{"compound": "SbAlP2", "space_group": "P-4m2", "method": "RPBE", "unit cell volume [Å³]": 104.8, "number of atoms in the cell": 4, "volume per atom [Å³]": 26.20}
{"compound": "Ba4SbTe2I", "space_group": "I4/mmm", "method": "PET-OMAD-S (machine-learned potential)", "volume of the conventional unit cell (Z = 2) [Å³]": 682.1}
{"compound": "Sm2ReMnB4", "space_group": "P21/m", "method": "r2SCAN", "cell volume V [Å³]": 211.2, "number of atoms in the cell": 16, "volume per atom [Å³]": 13.20}
{"compound": "lanthanum diarsenide (LaAs2)", "space_group": "Cmmm", "method": "SevenNet-l3i5 (machine-learned potential)", "remark": "doubtful: it relaxed to a cell whose proportions differ from the given one's by over 8%", "volume of the conventional unit cell [Å³]": 294.8, "number of atoms in the cell": 12, "volume per atom [Å³]": 24.57}
{"compound": "Ti5TaB9", "space_group": "Cmcm", "method": "r2SCAN", "conventional cell volume (Z = 4) [Å³]": 565.2}
{"compound": "TaMoSe2S2", "space_group": "P-6m2", "method": "optB86b-vdW", "volume of the unit cell (Z = 1) [Å³]": 119.5}
{"compound": "Ti3Cu4SiGe", "space_group": "P-62m", "method": "PBEsol", "unit cell volume (Z = 2) [Å³]": 244.0}
{"compound": "Bi2Fe4O9", "space_group": "Pbam", "method": "r²SCAN+rVV10", "conventional cell volume [Å³]": 399.9, "number of atoms in the cell": 30}